Simulation summary

valentinite (Sb2O3), Sb_i defect, in the growth that favours it most | r2SCAN with HSE06 band edges | defect formation energy of the +3 charge state for E_F at the valence band edge: -2.57 eV | defect formation energy of the +1 charge state for E_F at the valence band edge: 1.32 eV | defect formation energy of the 0 charge state for E_F at the valence band edge: 3.97 eV | defect formation energy of the -1 charge state for E_F at the valence band edge: 5.56 eV | defect formation energy of the -2 charge state for E_F at the valence band edge: 7.84 eV | defect formation energy of the -3 charge state for E_F at the valence band edge: 9.68 eV
olivine-type Mg2GeS4, Ge_S defect, site 8d at 0.17 0.52 0.25, in the growth that favours it most | r2SCAN with HSE06 band edges | defect formation energy of the +4 charge state for E_F at the valence band edge: -0.98 eV | defect formation energy of the +3 charge state for E_F at the valence band edge: -1.03 eV | defect formation energy of the +2 charge state for E_F at the valence band edge: -0.18 eV | defect formation energy of the +1 charge state for E_F at the valence band edge: 1.21 eV | defect formation energy of the 0 charge state for E_F at the valence band edge: 3.11 eV | defect formation energy of the -1 charge state for E_F at the valence band edge: 5.66 eV